crystal; symmetry; method; result
TiPd8Sb2; Immm; DFT (r2SCAN); "electrons per atom (filled shells, Sb 5p) 3.3; band centre from the Fermi level (filled shells, Sb 5p) -4.58 eV"
C₁₂H₁₂Cl₂N₂Pt; C2/c; r²SCAN+rVV10; "electrons per atom (filled shells, C 2p) 2.8; band centre from the valence band top (filled shells, C 2p) -5.16 eV; electrons per atom (filled shells, Cl 3p) 5.5; band centre from the valence band top (filled shells, Cl 3p) -1.95 eV"
ScMg₆Ag; P6̄m2; DFT (r2SCAN); "electrons per atom (filled shells, Sc 3d) 2.3; band centre from the Fermi level (filled shells, Sc 3d) -1.02 eV; electrons per atom (filled shells, Ag 4d) 9.9; band centre from the Fermi level (filled shells, Ag 4d) -5.04 eV"
W2Ru5GaB2; P4/mbm; DFT (r2SCAN); "electrons per atom (filled shells, W 5d) 4.6; band centre from the Fermi level (filled shells, W 5d) -3.25 eV; electrons per atom (filled shells, Ru 4d) 7.3; band centre from the Fermi level (filled shells, Ru 4d) -3.38 eV; electrons per atom (filled shells, Ga 4s) 1.0; band centre from the Fermi level (filled shells, Ga 4s) -7.91 eV"
Y₅Te; Cm; DFT (r2SCAN); "electrons per atom (filled shells, Y 4d) 2.1; band centre from the Fermi level (filled shells, Y 4d) -1.09 eV; electrons per atom (filled shells, Te 5s) 1.6; band centre from the Fermi level (filled shells, Te 5s) -12.44 eV; electrons per atom (filled shells, Te 5p) 4.4; band centre from the Fermi level (filled shells, Te 5p) -4.24 eV"
HfZrRh₂Bi₂; Pm; DFT (r2SCAN); "electrons per atom (filled shells, Hf 5d) 2.9; band centre from the valence band top (filled shells, Hf 5d) -2.29 eV; electrons per atom (filled shells, Zr 4d) 2.9; band centre from the valence band top (filled shells, Zr 4d) -2.16 eV; electrons per atom (filled shells, Rh 4d) 8.4; band centre from the valence band top (filled shells, Rh 4d) -2.76 eV"
PuTiO₅; C2/m; r²SCAN+U; "electrons per atom (filled shells, Pu 6d) 1.5; band centre from the valence band top (filled shells, Pu 6d) -3.70 eV; electrons per atom (filled shells, Pu 5f) 4.7; band centre from the valence band top (filled shells, Pu 5f) -2.05 eV; electrons per atom (filled shells, Ti 3d) 1.9; band centre from the valence band top (filled shells, Ti 3d) -3.05 eV"
C₁₂H₁₂F₈I₂N₂; P2₁/c; r²SCAN+rVV10; "electrons per atom (filled shells, I 5p) 4.8; band centre from the valence band top (filled shells, I 5p) -0.73 eV; electrons per atom (filled shells, F 2p) 5.2; band centre from the valence band top (filled shells, F 2p) -5.94 eV"
YCuAs₂; P4/nmm; DFT (r2SCAN); "electrons per atom (filled shells, Y 4d) 2.1; electrons per atom (filled shells, Cu 3d) 9.7; band centre from the Fermi level (filled shells, Cu 3d) -3.02 eV; electrons per atom (filled shells, As 4s) 1.6; band centre from the Fermi level (filled shells, As 4s) -11.09 eV; electrons per atom (filled shells, As 4p) 3.7"
La6RuI10; P-1; r²SCAN+rVV10; "electrons per atom (filled shells, I 5p) 5.3; band centre from the valence band top (filled shells, I 5p) -4.09 eV"
TlCeS₂; R3̄m; r²SCAN+rVV10; "electrons per atom (filled shells, Tl 6s) 1.9; band centre from the valence band top (filled shells, Tl 6s) -5.29 eV; electrons per atom (filled shells, Tl 6p) 0.9; electrons per atom (filled shells, Ce 5d) 1.7; electrons per atom (filled shells, Ce 4f) 1.2; band centre from the valence band top (filled shells, Ce 4f) -0.32 eV"
Fr2VI6; R-3m; r²SCAN+U+rVV10; "electrons per atom (filled shells, V 3d) 3.5; band centre from the Fermi level (filled shells, V 3d) -1.49 eV; electrons per atom (filled shells, I 5p) 5.4; band centre from the Fermi level (filled shells, I 5p) -1.36 eV"
La₂NiPt₃As₄; P4̄m2; DFT (r2SCAN); "electrons per atom (filled shells, Pt 5d) 8.8; band centre from the Fermi level (filled shells, Pt 5d) -4.10 eV; electrons per atom (filled shells, As 4s) 1.6; band centre from the Fermi level (filled shells, As 4s) -11.80 eV; electrons per atom (filled shells, As 4p) 3.5; band centre from the Fermi level (filled shells, As 4p) -4.41 eV"
Sr3Ce2PaN6; C2/m; DFT (r2SCAN); "electrons per atom (filled shells, Pa 5f) 1.5; band centre from the Fermi level (filled shells, Pa 5f) -2.30 eV; electrons per atom (filled shells, N 2p) 4.2; band centre from the Fermi level (filled shells, N 2p) -2.66 eV"
Ti3Pd2Al3; Immm; DFT (r2SCAN); "electrons per atom (filled shells, Ti 3d) 2.9; band centre from the Fermi level (filled shells, Ti 3d) -1.72 eV; electrons per atom (filled shells, Pd 4d) 9.3; band centre from the Fermi level (filled shells, Pd 4d) -3.88 eV; electrons per atom (filled shells, Al 3p) 2.4; band centre from the Fermi level (filled shells, Al 3p) -3.10 eV"
V5Mo4Ru; P4/mmm; DFT (r2SCAN); "electrons per atom (filled shells, V 3d) 3.8; band centre from the Fermi level (filled shells, V 3d) -1.90 eV; electrons per atom (filled shells, Mo 4d) 5.4; band centre from the Fermi level (filled shells, Mo 4d) -2.29 eV; electrons per atom (filled shells, Ru 4d) 7.3; band centre from the Fermi level (filled shells, Ru 4d) -3.26 eV"